Calculated properties

r2SCAN+rVV10 predicts that Cs2PbS2 (space group No. 14) has an energy separation between the two highest valence bands of 0.13 eV.
LDA predicts that CrBiS2 (space group No. 166) has a theoretical VBM–CBM gap of 0.00 eV.
r2SCAN gives Cd_Mg in Sr2MgAg (space group No. 225) (on 1 of 8 sublattice sites) a substitutional energy of -0.77 eV.
r2SCAN+rVV10 predicts that F-43m TbNiSb(100) on Pm-3m SrZrO3(100) has a W_sep of 1.57 J m⁻², a shortest nearest-neighbor distance across the interface of 1.91 angstrom and an interface dipole of 1.46 eV.